orthorhombic SnTi$_{3}$
functional: DFT (PBEsol)
electron-phonon coupling constant λ: 0.442
electrons' mean free path at 300 K: 2.415 nm